Q: What does r2SCAN+rVV10 give for RhYCa2 (space group Amm2, orthorhombic)?
A: The average Bader volume of Ca is 23.7 Å^3, the average Bader volume of Y is 37.1 Å^3 and the average Bader volume of Rh is 39.9 Å^3.

Task: estimate the r2SCAN+U result for Cr2LaBaO8 (space group C2, monoclinic).
Answer: average Bader volume of Ba 24.8 Å^3, average Bader volume of La 20.5 Å^3, average Bader volume of Cr 7.5 Å^3 and average Bader volume of O 18.2 Å^3

Q: What does r2SCAN meta-GGA give for Y3Si2S8Br (space group C2/c, monoclinic)?
A: The average Bader volume of Y is 14.9 Å^3, the average Bader volume of Si is 5.3 Å^3, the average Bader volume of S is 27.4 Å^3 and the average Bader volume of Br is 35.5 Å^3.

Q: What does r2SCAN meta-GGA give for AlFeCoS4 (space group P4_122, tetragonal)?
A: The average Bader volume of Co is 9.3 Å^3, the average Bader volume of Fe is 13.0 Å^3, the average Bader volume of Al is 4.6 Å^3 and the average Bader volume of S is 22.4 Å^3.